Computed values

* YNiRh2Si2 in Imma, #74: r²SCAN per-atom electron population of the occupied Si(3p) states 2.8, DOS-weighted average of E − EF over occupied Si 3p states -4.52 eV
* Na3ScNp2Se6 in C2/m, #12: r2SCAN+rVV10 per-atom electron population of the occupied Sc(3d) states 1.6, per-atom electron population of the occupied Np(6d) states 2.0, per-atom electron population of the occupied Np(5f) states 4.2, centroid of the occupied Np 5f PDOS (E_VBM = 0) -0.87 eV, per-atom electron population of the occupied Se(4p) states 4.8, centroid of the occupied Se 4p PDOS (E_VBM = 0) -3.15 eV
* BaRh2As2 in C2/c, #15: r²SCAN per-atom electron population of the occupied As(4p) states 3.7, DOS-weighted average of E − EF over occupied As 4p states -4.02 eV
* NbRh5Ga4 in P4/mmm, #123: r²SCAN per-atom electron population of the occupied Ga(4p) states 2.1, DOS-weighted average of E − EF over occupied Ga 4p states -4.76 eV